First-principles data

| formula | space group | theory | result |
|---|---|---|---|
| lanthanum yttrium chloride (LaYCl6) | R-3, no. 148 | r2SCAN+rVV10 | electron density of states mass 22 m_e; effective density of conduction states at 300 K 2.5e+21 per cm³; distance to the next conduction band 0.02 eV; hole mass 5.2 m_e; hole density of states mass 15 m_e; effective density of valence states at 300 K 1.5e+21 per cm³ |
| V2O3F3 | P1, no. 1 | r2SCAN+U | electron density of states mass 5.5 m_e; effective density of conduction states at 300 K 3.2e+20 per cm³; distance to the next conduction band of its spin 0.36 eV; hole density of states mass 18 m_e; effective density of valence states at 300 K 1.9e+21 per cm³; distance to the next valence band of its spin 0.12 eV |
| calcium zirconium oxide (CaZrO3) | Pbam, no. 55 | DFT (r2SCAN) | electron density of states mass 0.90 m_e; effective density of conduction states at 300 K 2.1e+19 per cm³; distance to the next conduction band 0.15 eV; hole mass 2.6 m_e; hole density of states mass 3.8 m_e; effective density of valence states at 300 K 1.8e+20 per cm³ |
| lithium bismuth copper oxide (LiBiCuO3) | P-1, no. 2 | DFT (r2SCAN) | electron density of states mass 9.4 m_e; effective density of conduction states at 300 K 7.2e+20 per cm³; distance to the next conduction band of its spin 0.00 eV; hole mass 1.1 m_e; hole density of states mass 5.5 m_e; effective density of valence states at 300 K 3.2e+20 per cm³ |
| LiAlBr4 | P-42c | r2SCAN+rVV10 | electron density of states mass 0.41 m_e; effective density of conduction states at 300 K 6.6e+18 per cm³; distance to the next conduction band 0.74 eV; hole mass 2.8 m_e; hole density of states mass 2.5 m_e; effective density of valence states at 300 K 1e+20 per cm³ |
| FeV2O5 | Cmcm | r2SCAN+U | electron density of states mass 6.4 m_e; effective density of conduction states at 300 K 4.1e+20 per cm³; distance to the next conduction band of its spin 0.00 eV; hole mass 4.4 m_e; hole density of states mass 4.8 m_e; effective density of valence states at 300 K 2.6e+20 per cm³ |
| RbMnAs | P4/nmm | r2SCAN+rVV10 | electron density of states mass 0.29 m_e; effective density of conduction states at 300 K 3.9e+18 per cm³; distance to the next conduction band of its spin 0.16 eV; hole mass 0.83 m_e; hole density of states mass 2.8 m_e; effective density of valence states at 300 K 1.2e+20 per cm³ |
| calcium cobalt aluminum oxide (Ca3CoAl4O10) | Pca21, no. 29 | r2SCAN+U | electron density of states mass 0.44 m_e; effective density of conduction states at 300 K 7.2e+18 per cm³; distance to the next conduction band of its spin 0.16 eV; distance to the conduction bottom of the other spin 0.18 eV; hole mass 13 m_e; hole density of states mass 6.6 m_e |
| RbVCl2F | P4/mmm | r2SCAN+U | electron density of states mass 5.6 m_e; effective density of conduction states at 300 K 3.4e+20 per cm³; distance to the next conduction band of its spin 0.46 eV; hole mass 10 m_e; hole density of states mass 20 m_e; effective density of valence states at 300 K 2.2e+21 per cm³ |
| Ba3P2 | P-3m1 | r2SCAN+rVV10 | electron density of states mass 0.64 m_e; effective density of conduction states at 300 K 1.3e+19 per cm³; distance to the next conduction band 1.68 eV; hole mass 0.62 m_e; hole density of states mass 0.78 m_e; effective density of valence states at 300 K 1.7e+19 per cm³ |
| C9H13ClNO2P | P-1, no. 2 | r2SCAN+rVV10 | electron density of states mass 14 m_e; effective density of conduction states at 300 K 1.3e+21 per cm³; distance to the next conduction band 0.16 eV; hole mass 11 m_e; hole density of states mass 9.4 m_e; effective density of valence states at 300 K 7.2e+20 per cm³ |
| potassium strontium chromium oxide (K2SrCr2O8) | R-3m, no. 166 | DFT (r2SCAN) | electron density of states mass 8.0 m_e; effective density of conduction states at 300 K 5.7e+20 per cm³; distance to the next conduction band 0.10 eV; hole mass 3.1 m_e; hole density of states mass 4.5 m_e; effective density of valence states at 300 K 2.4e+20 per cm³ |
| LiRhZrO4 | Imma | DFT (r2SCAN) | electron density of states mass 0.86 m_e; effective density of conduction states at 300 K 2e+19 per cm³; distance to the next conduction band 0.44 eV; hole mass 1.9 m_e; hole density of states mass 2.0 m_e; effective density of valence states at 300 K 7.1e+19 per cm³ |
| DyZnPO | R-3m | DFT (r2SCAN) | electron density of states mass 1.6 m_e; effective density of conduction states at 300 K 5.2e+19 per cm³; distance to the next conduction band 0.46 eV; hole mass 0.48 m_e; hole density of states mass 1.3 m_e; effective density of valence states at 300 K 3.7e+19 per cm³ |
| Tl3OAt | P63/mmc, no. 194 | r2SCAN+rVV10 | electron density of states mass 0.81 m_e; effective density of conduction states at 300 K 1.8e+19 per cm³; distance to the next conduction band 0.25 eV; hole mass 0.40 m_e; hole density of states mass 0.84 m_e; effective density of valence states at 300 K 1.9e+19 per cm³ |
| LaGeSbO6 | P312, no. 149 | DFT (r2SCAN) | electron density of states mass 0.50 m_e; effective density of conduction states at 300 K 8.9e+18 per cm³; distance to the next conduction band 0.95 eV; hole mass 3.4 m_e; hole density of states mass 12 m_e; effective density of valence states at 300 K 1e+21 per cm³ |
| CsLa3CCl6 | C2/m, no. 12 | r2SCAN+rVV10 | electron density of states mass 1.8 m_e; effective density of conduction states at 300 K 6.2e+19 per cm³; distance to the next conduction band 0.09 eV; hole mass 0.34 m_e; hole density of states mass 1.1 m_e; effective density of valence states at 300 K 2.8e+19 per cm³ |
| Rb3VSe4 | I-43m | r2SCAN+rVV10 | electron density of states mass 2.0 m_e; effective density of conduction states at 300 K 7.2e+19 per cm³; distance to the next conduction band 0.00 eV; hole mass 1.4 m_e; hole density of states mass 2.8 m_e; effective density of valence states at 300 K 1.2e+20 per cm³ |
| barium technetium oxide (BaTcO4) | I41/a, no. 88 | DFT (r2SCAN) | electron density of states mass 2.3 m_e; effective density of conduction states at 300 K 8.5e+19 per cm³; distance to the next conduction band of its spin 0.41 eV; hole mass 6.3 m_e; hole density of states mass 13 m_e; effective density of valence states at 300 K 1.1e+21 per cm³ |
| thallium copper neptunium telluride (TlCuNpTe3) | Cmcm, no. 63 | r2SCAN+rVV10 | electron density of states mass 5.3 m_e; effective density of conduction states at 300 K 3.1e+20 per cm³; distance to the next conduction band of its spin 0.00 eV; hole mass 1.3 m_e; hole density of states mass 1.4 m_e; effective density of valence states at 300 K 4.3e+19 per cm³ |
| La2NiMnO6 | Fm-3m | r2SCAN+U | electron density of states mass 1.1 m_e; effective density of conduction states at 300 K 3e+19 per cm³; distance to the next conduction band of its spin 1.73 eV; distance to the conduction bottom of the other spin 1.18 eV; hole mass 0.64 m_e; hole density of states mass 4.4 m_e |
| K3Ta2AsS11 | Cc, no. 9 | DFT (r2SCAN) | electron density of states mass 3.8 m_e; effective density of conduction states at 300 K 1.9e+20 per cm³; distance to the next conduction band 0.00 eV; hole mass 10 m_e; hole density of states mass 7.5 m_e; effective density of valence states at 300 K 5.2e+20 per cm³ |
| francium calcium iodide (FrCaI3) | P63/mmc, no. 194 | r2SCAN+rVV10 | electron density of states mass 0.77 m_e; effective density of conduction states at 300 K 1.7e+19 per cm³; distance to the next conduction band 0.61 eV; hole mass 1.2 m_e; hole density of states mass 1.3 m_e; effective density of valence states at 300 K 3.7e+19 per cm³ |
| C17H16N2O4S | P-1, no. 2 | r2SCAN+rVV10 | electron density of states mass 5.2 m_e; effective density of conduction states at 300 K 3e+20 per cm³; distance to the next conduction band 0.13 eV; hole mass 3.3 m_e; hole density of states mass 4.6 m_e; effective density of valence states at 300 K 2.4e+20 per cm³ |